{"formula": "Pd8CuAl2", "sg": "C2/m", "xc": "DFT-r2SCAN", "mean Bader basin volume (Pd) [Å³]": 16.9, "mean Bader basin volume (Cu) [Å³]": 11.8, "mean Bader basin volume (Al) [Å³]": 5.8}
{"formula": "PdNb4S8", "sg": "P63/mmc", "xc": "DFT-r2SCAN", "mean Bader basin volume (Pd) [Å³]": 15.4, "mean Bader basin volume (Nb) [Å³]": 12.9, "mean Bader basin volume (S) [Å³]": 21.7}
{"formula": "NaSn2VCl8", "sg": "P2/m", "xc": "r2SCAN+U+rVV10", "mean Bader basin volume (Na) [Å³]": 9.3, "mean Bader basin volume (Sn) [Å³]": 22.0, "mean Bader basin volume (V) [Å³]": 9.4, "mean Bader basin volume (Cl) [Å³]": 31.2}
{"formula": "Ni9Zn2Ga", "sg": "P4/mmm", "xc": "DFT-r2SCAN", "mean Bader basin volume (Ni) [Å³]": 11.2, "mean Bader basin volume (Zn) [Å³]": 10.4, "mean Bader basin volume (Ga) [Å³]": 10.9}
{"formula": "Ca2NiAl3", "sg": "R-3m", "xc": "DFT-r2SCAN", "mean Bader basin volume (Ca) [Å³]": 13.9, "mean Bader basin volume (Ni) [Å³]": 23.2, "mean Bader basin volume (Al) [Å³]": 21.7}
{"formula": "Cs2TlI5", "sg": "I4mm", "xc": "r2SCAN+rVV10", "mean Bader basin volume (Cs) [Å³]": 42.4, "mean Bader basin volume (Tl) [Å³]": 24.6, "mean Bader basin volume (I) [Å³]": 52.6}
{"formula": "Nb12CuAl3", "sg": "Pmmm", "xc": "DFT-r2SCAN", "mean Bader basin volume (Nb) [Å³]": 17.8, "mean Bader basin volume (Cu) [Å³]": 16.2, "mean Bader basin volume (Al) [Å³]": 15.3}
{"formula": "BaYCu10", "sg": "Pmmm", "xc": "DFT-r2SCAN", "mean Bader basin volume (Ba) [Å³]": 23.5, "mean Bader basin volume (Y) [Å³]": 15.2, "mean Bader basin volume (Cu) [Å³]": 14.8}